DFT results

compound; symmetry; theory; formation energy per atom [eV per atom]
monoclinic ReTl₇P₈O₁₆F₁₆; C2/m; r²SCAN+rVV10; -2.1
tetragonal VMgO₂; I4₁/amd; r²SCAN+U; -2.6